First-principles data

Formula, Symmetry, Case, Method, Result, measured
MgMo3SeS3, "P1, #1", -, the Wannier-Mott model (on r2SCAN's masses and permittivity), Wannier-Mott exciton radius 10.0 Å; Wannier-Mott exciton binding energy 0.063 eV, -
NiTiN2, "R-3m, #166", -, r2SCAN+rVV10, formation energy per atom -0.95 eV/atom, -
Ba5Nb8O18, "P4/mmm, #123", -, DFT (r2SCAN), mass density 6.77 g/cm³; formation energy with respect to competing phases 5 meV per atom; cohesion energy 6.60 eV/atom; D(EF) 0.23 per eV per atom, -
LiFe2Co4Al, "P4/mmm, #123", -, DFT (r2SCAN), maximum atomic magnetic moment μ_max 2.86 μ_B; spontaneous magnetization 1.39 T; absolute DOS spin polarization at EF 59 %; magnetic energy difference ΔE = E_other − EFM (lowest-energy other order) 246 meV per magnetic atom, -
NaMg2AlS4, "I-42m, #121", -, DFT (r2SCAN), mass density 2.08 g/cm³; cohesion energy 4.01 eV/atom, -
NaMnFeH7, Imm2, -, DFT-PBE, volume 7.9 Å^3/atom, -
RbSnCl3, "P21/c, #14", -, r2SCAN+rVV10, mass density 3.36 g/cm³; formation energy with respect to competing phases -3 meV per atom; cohesion energy 3.34 eV/atom, -
TaNbN, P4/nmm, -, DFT-PBEsol, lowest q = 0 optical phonon frequency ν_opt (minus sign if imaginary) 99.98 1/cm; basal-plane resistivity due to electron-phonon scattering at 300 K 19.48 uOhm cm; 300 K lattice-scattering resistivity along c 77.03 uOhm cm; λep 0.621; electron mean free path at 300 K 3.993 nm, -
AuAg2In, "P-3m1, #164", -, PET-MAD-S 1.6 (machine-learned potential), formation energy per atom 0.00 eV/atom, -
Sn2SSe3, "Pc, #7", "2D sheet, 1-layer", r2SCAN+D3(BJ), cleavage energy 0.29 J/m^2, -
KNaAl2Se4, "I422, #97", -, r2SCAN+rVV10, total magnetic moment per atom 0.00 μB per atom, -
zinc-blende InP, "F-43m, #216", pressurized to 6 GPa, rSCAN, calculated smallest direct gap 1.454 eV, "InP (sphalerite, F-43m) at ambient pressure: band gap = 1.35 eV (at Γ)"